First-principles data

According to HSE06, RuFeO4(10-1) surface (space group P21/c) (terminated by 2 O, with FeRu beneath, from the bulk band edges) has a valence band maximum below the vacuum level of 8.19 eV.
At the HSE06 level, calcite-type CrBO3(10-14) surface (O-terminated, with CrBO beneath, from the bulk band edges) shows a valence band maximum below the vacuum level of 7.86 eV.
At the r2SCAN level, Lu4Ba3O9(0001) surface (space group R32) (Lu-terminated, with 3 O beneath, from the bulk band edges) shows a valence band maximum below the vacuum level of 2.07 eV.
At the HSE06 level, K2H7P3O9(001) surface (space group P-1) (KO2-terminated, with K beneath, from the bulk band edges) shows a valence band maximum below the vacuum level of 8.15 eV.
According to r2SCAN+D4, orthorhombic HgO(010) surface has a valence band maximum below the vacuum level of 5.84 eV.
According to r2SCAN, Zn4P6N12S(211) surface (space group I-43m) (terminated by half a layer of N, with 2 P beneath, from the bulk band edges) has a valence band maximum below the vacuum level of 7.03 eV.
According to r2SCAN+rVV10, La3SbSe6(021) surface (space group Cmc21) (terminated by 2 Se, with La beneath, from the bulk band edges) has a valence band maximum below the vacuum level of 5.56 eV.
According to HSE06, Ga2In3P2Sb3(11-20) surface (space group R3m) (4.3 Å film) has a valence band maximum below the vacuum level of 5.46 eV.
According to r2SCAN, Al2MgO4(010) surface (space group Cmmm) has a valence band maximum below the vacuum level of 8.59 eV.
At the r2SCAN level, cubic double perovskite WMgBa2O6(111) surface (terminated by half a layer of Mg, with BaO3 beneath, from the bulk band edges) shows a valence band maximum below the vacuum level of 4.21 eV.
According to PBEsol, a tellurium substitutional on selenium in a sheet of HfSe2 (1 in 32) has a valence band maximum below the vacuum level of 5.40 eV.
According to r2SCAN, NaRbS(100) surface (space group P4/nmm) (4.7 Å film) has a valence band maximum below the vacuum level of 2.64 eV.
According to r2SCAN+rVV10, alpha-HfNBr(001) surface (Br-terminated, with Hf beneath, from the bulk band edges) has a valence band maximum below the vacuum level of 6.38 eV.
At the HSE06 level, DySI(001) surface (space group Pmmn) (I-terminated, with Dy beneath, from the bulk band edges) (remark: 4f levels left out) shows a valence band maximum below the vacuum level of 7.14 eV.
According to HSEsol, a 2D sheet of ordered W0.5Mo0.5S2 (space group Cmm2) (1 layer) has a valence band maximum below the vacuum level of 6.29 eV.
According to r2SCAN+U, the (001) surface of Fe(SeO3)F (space group P21/c) (ending in O over Se, from the bulk band edges) has a valence band maximum below the vacuum level of 6.91 eV.
According to r2SCAN, the (001) surface of MgTe2O5 (space group Pbcn) (ending in Te over O, from the bulk band edges) has a valence band maximum below the vacuum level of 4.72 eV.
According to r2SCAN, TiScSbO6(10-12) surface (space group P-31c) (terminated by 2 O, with 2 O and TiSb beneath, from the bulk band edges) has a valence band maximum below the vacuum level of 7.73 eV.
At the r2SCAN level, the (001) surface of NaYMgWO6 (space group P21) shows a valence band maximum below the vacuum level of 5.39 eV.
According to r2SCAN, the (001) surface of AlTaO4 (space group Pbcn) has a valence band maximum below the vacuum level of 8.13 eV.
According to r2SCAN, ordered Hf0.875Ti0.125O2(111) surface (space group P-1) (terminated by 4 O, with 4 O and 4 O beneath, from the bulk band edges) has a valence band maximum below the vacuum level of 7.20 eV.
At the optB88-vdW level, a 2D sheet of MoWSSe3 (space group P2/m) (2 layers) shows a valence band maximum below the vacuum level of 5.44 eV.
At the HSE06 level, Sn3Mn2O8(110) surface (space group C2/m) (O-terminated, with O and Mn beneath, from the bulk band edges) shows a valence band maximum below the vacuum level of 6.82 eV.
According to HSE06, MgSi2B12(001) surface (space group Pnma) (MgB6-terminated, with Si beneath, from the bulk band edges) has a valence band maximum below the vacuum level of 5.62 eV.
According to r2SCAN, Ca4AsNSe(100) surface (space group I4mm) (Ca4AsNSe-terminated, with Ca4AsNSe beneath, from the bulk band edges) has a valence band maximum below the vacuum level of 3.45 eV.
According to PBEsol, the (010) surface of K2HSBr (space group P21/m) (12.0 Å film) has a valence band maximum below the vacuum level of 4.85 eV.
According to r2SCAN, MoLa2O6(112) surface (space group I41/acd) (O-terminated, with 2 La beneath, from the bulk band edges) has a valence band maximum below the vacuum level of 5.51 eV.
At the vdW-DF2 level, a 2D sheet of RhBiBr6 shows a valence band maximum below the vacuum level of 6.71 eV.
According to r2SCAN+rVV10, the (0001) surface of CrS2 (space group R3m) (ending in S over Cr, from the bulk band edges) has a valence band maximum below the vacuum level of 6.34 eV.
According to r2SCAN, the (010) surface of HgZnS2 (space group Pmc21) (ending in HgS over Zn, from the bulk band edges) has a valence band maximum below the vacuum level of 5.92 eV.
According to HSE06, the (001) surface of CsSi(P2O7)F (space group P21) (ending in O over Cs, from the bulk band edges) has a valence band maximum below the vacuum level of 7.55 eV.
According to HSE06, TiP2S6(110) surface (space group Fdd2) (P-terminated, with half a layer of S, 3 S and P beneath, from the bulk band edges) has a valence band maximum below the vacuum level of 6.63 eV.